Calculated properties

compound  symmetry  system  method  result
Ba4NiBiO8  Cmmm  -  PBEsol+DMFT  γ_el 11.02 mJ/(mol K²)
La3RhGe2  Pnma, No. 62  -  r2SCAN  energy above the hull (EAH) 0.0 meV per atom; cohesive energy E_c 5.13 eV/atom; D(E_F) 0.16 per eV per atom; unrenormalized Sommerfeld coefficient γ_0 2.28 mJ/(mol K²); theoretical density 6.90 g/cm3
LaTiNi2  Amm2, No. 38  constrained to the LaScNi2 lattice  PBEsol+DMFT  γ_el 12.792 mJ/(mol K²)
Ag7Ga  Fm-3m, No. 225  -  r2SCAN  energy above the hull (EAH) 11 meV per atom; cohesive energy E_c 2.86 eV/atom; D(E_F) 0.24 per eV per atom; unrenormalized Sommerfeld coefficient γ_0 4.48 mJ/(mol K²); theoretical density 10.04 g/cm3